Simulation summary

compound, space group, theory, remark, result
Co2CuNb, "P4/mmm, #123", DFT-PBEsol, -, unit-cell volume 47.66 Å³; number of formula units Z 1
Hf2ZrMoO8, P-42m, LAK, -, unit-cell volume 133.3 Å³; number of formula units Z 1
ThPt2Se4, "C2/m, #12", r²SCAN+rVV10, -, unit-cell volume (14 atoms) 332.6 Å³
In2PSb, P3m1, DFT (LDA), -, unit-cell volume 233.2 Å³; number of formula units Z 2
Cs4Mo2O9, "Cm, #8", r²SCAN+U, -, unit-cell volume (Z = 8) 2687 Å³
Al2Co3V, "P4/mmm, #123", DFT-PBEsol, -, unit-cell volume (6 atoms) 68.61 Å³
Hg2Mo3I8, P-1, vdW-DF3-opt2, -, unit-cell volume 880.1 Å³; number of atoms in the cell 26; volume per atom 33.85 Å³
CdZn3Ge4As6Sb2, "P1, #1", SevenNet-0 (machine-learned potential), -, unit-cell volume 407.6 Å³; number of atoms in the cell 16
InBr3, "C2/m, #12", "MACE-MPA-0 (a learned potential that was trained on PBE), at its own relaxed structure and not DFT's", -, unit-cell volume 605.1 Å³; number of formula units Z 4; volume per atom 37.82 Å³
In3Ni2Sr, "P6/mmm, #191", DFT-PBEsol, -, unit-cell volume (6 atoms) 123.5 Å³; volume per atom 20.58 Å³
Mo2SeTe3, P3m1, rev-vdW-DF2, -, unit-cell volume 144.3 Å³; number of formula units Z 1
Al4N3Sb, "Pmm2, #25", DFT-HSE06, -, unit-cell volume 106.8 Å³; number of formula units Z 1
NaScHfO4, Pmc21, DFT-r2SCAN, -, unit-cell volume 337.7 Å³; number of atoms in the cell 28
TaNi6Ge3Si3, P-6m2, PET-OMat-S (machine-learned potential), -, unit-cell volume (13 atoms) 165.5 Å³; volume per atom 12.73 Å³
CuZr2Sb3, "P-4m2, #115", r²SCAN+rVV10, -, unit-cell volume (Z = 1) 131.8 Å³
InMgP, "P3m1, #156", PET-OMat-S (machine-learned potential), -, unit-cell volume 69.80 Å³; number of atoms in the cell 3; volume per atom 23.27 Å³
IrCoTa2Zr2Si4, "C222, #21", DFT-PBEsol, -, unit-cell volume (Z = 2) 317.9 Å³; volume per atom 15.89 Å³
GaSc3C, "Pm-3m, #221", DFT-PBE, -, unit-cell volume 89.74 Å³; number of atoms in the cell 5
Ca2SrP2, "P-3m1, #164", DFT-PBEsol, -, unit-cell volume (Z = 1) 138.4 Å³
CsErS2, P63/mmc, DFT-PBEsol, not the ground state, unit-cell volume (8 atoms) 221.0 Å³
La2BCl, "R-3m, #166", HSE03+SOC, -, unit-cell volume (hexagonal axes) 312.2 Å³; number of formula units Z 3
Mn2BaSb2, "I4/mmm, #139", DFT-HSE06, not the ground state; doubtful: it relaxed to a cell whose proportions differ from the given one's by over 8%, unit-cell volume 296.9 Å³; number of formula units Z 2
Ga8RhSc4Li19, "F-43m, #216", DFT-r2SCAN, -, unit-cell volume 2060 Å³; number of formula units Z 4; volume per atom 16.09 Å³
Tl3Pd11Gd2, "Pmmm, #47", DFT-r2SCAN, -, unit-cell volume (16 atoms) 279.8 Å³